DFT-r2SCAN run on CaScAsO [Pmma] finished: quadrupole coupling size (Sc) = 51.2 MHz, highest NQR line (Sc) = 10.9 MHz, field gradient Vzz (As) = -2.65 ×10²¹ V/m², field gradient's asymmetry (As) = 0.07, quadrupole coupling size (As) = 19.9 MHz, highest NQR line (As) = 9.97 MHz
DFT-r2SCAN run on SrZnSi2 [Cmcm] finished: quadrupole coupling size (Zn) = 6.30 MHz, highest NQR line (Zn) = 1.75 MHz
r²SCAN+rVV10 run on lithium strontium uranium telluride (Li2Sr2UTe5) [#12] finished: quadrupole coupling size (Sr) = 20.2 MHz, highest NQR line (Sr) = 3.32 MHz
r²SCAN+U run on strontium titanium molybdenum oxide (Sr2TiMoO6) [#47] finished: quadrupole coupling size (Ti) = 13.7 MHz, highest NQR line (Ti) = 2.75 MHz
r²SCAN+rVV10 run on C16H20MnN10O4S2 [#2] finished: quadrupole coupling size (S) = 35.6 MHz, highest NQR line (S) = 17.8 MHz
DFT-r2SCAN run on intermetallic Ni2RuRh5 [#139] finished: quadrupole coupling size (Ru) = 7.01 MHz, highest NQR line (Ru) = 2.10 MHz
r²SCAN+rVV10 run on magnesium plutonium iodide (MgPuI6) [#162] finished: quadrupole coupling size (I) = 364 MHz, highest NQR line (I) = 99.0 MHz
DFT-r2SCAN run on intermetallic Nb2Ni2Sn [#65] finished: quadrupole coupling size (Ni) = 13.3 MHz, highest NQR line (Ni) = 7.40 MHz, field gradient Vzz (Sn) = 14.1 ×10²¹ V/m², field gradient's asymmetry (Sn) = 0.42
DFT-r2SCAN run on intermetallic La3CuGa [#11] finished: quadrupole coupling size (Ga) = 5.95 MHz, highest NQR line (Ga) = 3.16 MHz
DFT-r2SCAN run on K2OHBr [#11] finished: quadrupole coupling size (H) = 0.316 MHz, highest NQR line (H) = 0.237 MHz, field gradient Vzz (Br) = -2.84 ×10²¹ V/m², field gradient's asymmetry (Br) = 0.03, quadrupole coupling size (Br) = 21.2 MHz, highest NQR line (Br) = 10.6 MHz
DFT-r2SCAN run on intermetallic Zr4PdZn [#97] finished: quadrupole coupling size (Pd) = 21.6 MHz, highest NQR line (Pd) = 6.48 MHz, field gradient Vzz (Zn) = 3.17 ×10²¹ V/m², field gradient's asymmetry (Zn) = 0.00, quadrupole coupling size (Zn) = 9.35 MHz, highest NQR line (Zn) = 2.81 MHz
DFT-r2SCAN run on intermetallic Hf2NbAl [#123] finished: quadrupole coupling size (Nb) = 19.2 MHz, highest NQR line (Nb) = 3.10 MHz, field gradient Vzz (Al) = -0.18 ×10²¹ V/m², field gradient's asymmetry (Al) = 0.46, quadrupole coupling size (Al) = 0.623 MHz, highest NQR line (Al) = 0.180 MHz
DFT-r2SCAN run on GaZnCu4TiSc [#123] finished: quadrupole coupling size (Ti) = 4.11 MHz, highest NQR line (Ti) = 0.880 MHz, field gradient Vzz (Cu) = 0.30 ×10²¹ V/m², field gradient's asymmetry (Cu) = 0.73, quadrupole coupling size (Cu) = 1.61 MHz, highest NQR line (Cu) = 0.873 MHz
DFT-r2SCAN run on intermetallic Ni3Ga2Al [#123] finished: quadrupole coupling size (Al) = 1.54 MHz, highest NQR line (Al) = 0.463 MHz
DFT-r2SCAN run on Ba3RuC3N3 [#176] finished: quadrupole coupling size (Ru) = 302 MHz, highest NQR line (Ru) = 90.6 MHz, field gradient Vzz (C) = -5.23 ×10²¹ V/m², field gradient's asymmetry (C) = 0.03, field gradient Vzz (N) = -4.05 ×10²¹ V/m², field gradient's asymmetry (N) = 0.18
DFT-r2SCAN run on Sc4CoZn [C2/c] finished: quadrupole coupling size (Zn) = 10.1 MHz, highest NQR line (Zn) = 2.92 MHz